Pt₉Ag₁₇As (space group R3m, #160) | r2SCAN | volume of the conventional unit cell (hexagonal axes, 81 atoms) 1336 Å³
Fe2C (space group I4/mcm) | PBEsol | unit cell volume 100.7 Å³ | number of atoms in the cell 12
CoNiAl₂ (space group P4/mmm, #123) | PET-OMat-S (machine-learned potential) | volume of the conventional unit cell (Z = 1) 47.36 Å³ | volume per atom 11.84 Å³
Re₂S₂SeTe (space group P3m1, #156) | LDA | unit cell volume (6 atoms) 111.9 Å³
LuHAt₂ (space group P6₃/mmc, #194) | rVV10 | unit cell volume (8 atoms) 222.2 Å³ | volume per atom 27.77 Å³
CdI2-type HfSe₂ | r2SCAN+D3(BJ) | cell volume 75.25 Å³ | number of formula units Z 1
K2NiF4-type Sr₂SnO₄ (space group I4/mmm, #139) | HSE06 | unit cell volume (14 atoms) 207.9 Å³ | volume per atom 14.85 Å³
GdAl₃₄BN₃₆ (space group P3m1, #156) | r2SCAN | cell volume V (72 atoms) 757.4 Å³
Sr₂Au₃Si (space group Pmm2, #25) | PET-OMAD-S (machine-learned potential) | unit cell volume (Z = 1) 144.7 Å³ | volume per atom 24.12 Å³
CaMn2O4 (space group Pbcm) | revPBE | conventional cell volume (28 atoms) 329.6 Å³
Ti₂Si₂O₇ (space group C2/m, #12) | r2SCAN | cell volume (Z = 2) 242.9 Å³ | volume per atom 11.04 Å³
MgCdZnS₃ (space group P6₃mc, #186) | PET-OMAD-S (machine-learned potential) | unit-cell volume (12 atoms) 265.4 Å³
AgAuSn₄ (space group P4/mmm, #123) | PET-OMat-S (machine-learned potential) | volume of the conventional unit cell (6 atoms) 156.7 Å³ | volume per atom 26.12 Å³
BaSr5Ag6 (space group Cmmm) | r2SCAN | unit cell volume 727.9 Å³ | number of atoms in the cell 24 | volume per atom 30.33 Å³
NaTlGeF₆ (space group F4̄3m, #216) | LDA | cell volume V 530.6 Å³ | number of formula units Z 4 | volume per atom 14.74 Å³
ZrFePt₂ (space group I4/mmm, #139) | r2SCAN | conventional cell volume (8 atoms) 126.8 Å³
MgGa₂ (space group R3̄m, #166) | HSE06 | unit-cell volume (hexagonal axes) 194.6 Å³ | number of formula units Z 3
hexagonal GaTe (space group P63/mmc) | LDA | unit-cell volume 234.6 Å³ | number of atoms in the cell 8
Ge₂BiSb₃Te₈ (space group Pm, #6) | rev-vdW-DF2 | volume of the unit cell 442.3 Å³ | number of atoms in the cell 14
2H-VTe2 (space group P63/mmc) | LDA | unit-cell volume (6 atoms) 145.2 Å³
GeP₂ (space group Pa3̄, #205) | r2SCAN+D3(BJ)-ATM+SOC | unit cell volume (12 atoms) 208.6 Å³
YAu₂AgGa₂ (space group P3̄m1, #164) | MACE-MPA-0 (machine-learned potential) | volume of the conventional unit cell 116.5 Å³ | number of formula units Z 1
Cd₆Hg₂MgZnSe₁₀ (space group P1, #1) | PBEsol | volume of the unit cell (20 atoms) 548.4 Å³ | volume per atom 27.42 Å³
TiCuAl6 (space group Fm-3m) | HSE03 | unit-cell volume 490.6 Å³ | number of formula units Z 4
RuCoPtAl (space group F4̄3m, #216) | PET-OMat-S (machine-learned potential) | cell volume 221.2 Å³ | number of formula units Z 4
TlCrCl₃ (space group P3₁21, #152) | r2SCAN+U | cell volume V (15 atoms) 372.4 Å³
α-AlF3 (space group R-3c) | revTPSS | volume of the unit cell (hexagonal axes) 264.8 Å³ | number of formula units Z 6
SiO2 (space group I-4) | PBEsol | volume of the unit cell 387.4 Å³ | number of formula units Z 8 | volume per atom 16.14 Å³
normal spinel MgGa₂O₄ | PBEsol | volume of the conventional unit cell 585.4 Å³ | number of atoms in the cell 56
MnPtAl (space group P63/mmc) | r2SCAN | cell volume V (Z = 2) 89.28 Å³ | volume per atom 14.88 Å³
Pt₂CuAl₂ (space group P3m1, #156) | PBEsol | volume of the conventional unit cell (Z = 1) 77.54 Å³ | volume per atom 15.51 Å³
Ni₄In₃Sn₃ (space group P2/c, #13) | HSE06 | unit cell volume 356.6 Å³ | number of formula units Z 2 | volume per atom 17.83 Å³